{"formula": "tetragonal SnGa3Ru4", "sg": "No. 123", "xc": "r2SCAN meta-GGA", "D(E_F) with spin-orbit interaction [per eV per atom]": 0.78}
{"formula": "orthorhombic BiMgBa2Sb", "sg": "No. 36", "case": "Va_Sb", "xc": "r²SCAN+rVV10 with HSE06 band edges", "remark": "further charges may be stable", "N_unpaired (q = +2)": 1, "N_unpaired (q = +1)": 0.00}
{"formula": "monoclinic C6H8N2S4", "sg": "No. 14", "xc": "r²SCAN+rVV10", "electron effective mass for density of states calculations [m_e]": 1.8, "300 K effective density of conduction-band states N_C [cm^-3]": 6e+19, "CB1–CB2 separation [eV]": 0.11, "hole eff. mass [m_e]": 4.4, "m*_DOS,h [m_e]": 9.2, "300 K effective density of valence-band states N_V [cm^-3]": 7e+20}
{"formula": "La4SiPBr2", "sg": "P2/m", "xc": "r²SCAN+rVV10", "intensity reflection coefficient at 450 nm [%]": 26, "intensity reflection coefficient at 550 nm [%]": 23, "intensity reflection coefficient at 633 nm [%]": 22, "intensity reflection coefficient at 650 nm [%]": 22}